Calculated properties

formula; space group; theory; result
monoclinic K2Tl3NpS6; C2/m; r2SCAN+rVV10; "mean net atomic charge of K from Bader analysis 0.81 e; mean net atomic charge of Tl from Bader analysis 0.61 e; mean net atomic charge of Np from Bader analysis 1.97 e; mean net atomic charge of S from Bader analysis -0.90 e"
trigonal NaCoZnH6; P312; r2SCAN; "mean net atomic charge of Na from Bader analysis 0.88 e; mean net atomic charge of Co from Bader analysis 0.48 e; mean net atomic charge of Zn from Bader analysis 0.92 e; mean net atomic charge of H from Bader analysis -0.38 e"
trigonal YMg2Rh3; P-3m1; r2SCAN; "mean net atomic charge of Y from Bader analysis 1.58 e; mean net atomic charge of Mg from Bader analysis 1.58 e; mean net atomic charge of Rh from Bader analysis -1.58 e"
triclinic C14H20N2O; P-1; r2SCAN+rVV10; "mean net atomic charge of C from Bader analysis 0.18 e; mean net atomic charge of H from Bader analysis 0.02 e; mean net atomic charge of O from Bader analysis -1.25 e; mean net atomic charge of N from Bader analysis -0.80 e"
triclinic NaC4N3; P-1; r2SCAN; "mean net atomic charge of Na from Bader analysis 0.90 e; mean net atomic charge of C from Bader analysis 0.81 e; mean net atomic charge of N from Bader analysis -1.38 e"
monoclinic Ba3Sb2(PO4)4; C2/c; r2SCAN; "mean net atomic charge of Ba from Bader analysis 1.71 e; mean net atomic charge of Sb from Bader analysis 2.07 e; mean net atomic charge of P from Bader analysis 3.85 e; mean net atomic charge of O from Bader analysis -1.54 e"
KLiUSe3; Cmcm; r2SCAN+rVV10; "mean net atomic charge of K from Bader analysis 0.83 e; mean net atomic charge of Li from Bader analysis 0.86 e; mean net atomic charge of U from Bader analysis 1.96 e; mean net atomic charge of Se from Bader analysis -1.22 e"
hexagonal Ti3Ir2Au3; P-62m; r2SCAN; "mean net atomic charge of Ti from Bader analysis 1.57 e; mean net atomic charge of Ir from Bader analysis -1.38 e; mean net atomic charge of Au from Bader analysis -0.65 e"
monoclinic CaEu2Cu2O6; C2/c; r2SCAN+U; "mean net atomic charge of Ca from Bader analysis 1.57 e; mean net atomic charge of Eu from Bader analysis 2.00 e; mean net atomic charge of Cu from Bader analysis 1.12 e; mean net atomic charge of O from Bader analysis -1.30 e"
trigonal Ta3Mn8Si; P3m1; r2SCAN; "mean net atomic charge of Ta from Bader analysis 0.77 e; mean net atomic charge of Mn from Bader analysis -0.22 e; mean net atomic charge of Si from Bader analysis -0.52 e"
rhombohedral CaMg3(CO3)4; R32; r2SCAN; "mean net atomic charge of Ca from Bader analysis 1.67 e; mean net atomic charge of Mg from Bader analysis 1.78 e; mean net atomic charge of C from Bader analysis 2.40 e; mean net atomic charge of O from Bader analysis -1.39 e"
cubic Ba2RuNbO6; Fm-3m; r2SCAN; "mean net atomic charge of Ba from Bader analysis 1.58 e; mean net atomic charge of Ru from Bader analysis 1.60 e; mean net atomic charge of Nb from Bader analysis 2.72 e; mean net atomic charge of O from Bader analysis -1.25 e"
Sr3Ca2Au2; C2/m; r2SCAN; "mean net atomic charge of Sr from Bader analysis 1.09 e; mean net atomic charge of Ca from Bader analysis 0.96 e; mean net atomic charge of Au from Bader analysis -2.59 e"
tetragonal AuSn3; I4/mmm; r2SCAN; "mean net atomic charge of Au from Bader analysis -0.88 e; mean net atomic charge of Sn from Bader analysis 0.29 e"
triclinic C16H12F4N2O3S; P-1; r2SCAN+rVV10; "mean net atomic charge of C from Bader analysis 0.39 e; mean net atomic charge of H from Bader analysis 0.20 e; mean net atomic charge of O from Bader analysis -1.21 e; mean net atomic charge of N from Bader analysis -1.27 e; mean net atomic charge of S from Bader analysis 0.30 e; mean net atomic charge of F from Bader analysis -0.68 e"
orthorhombic Ca2LaCu2Zn2Si4; Immm; r2SCAN; "mean net atomic charge of Ca from Bader analysis 1.41 e; mean net atomic charge of La from Bader analysis 1.52 e; mean net atomic charge of Cu from Bader analysis -0.60 e; mean net atomic charge of Zn from Bader analysis 0.05 e; mean net atomic charge of Si from Bader analysis -0.81 e"